First-principles data

With r²SCAN, we obtain for Dy2FeGa8 (P4/mmm) a maximum sphere-projected spin moment ms without 4f moments of 2.03 μ_B.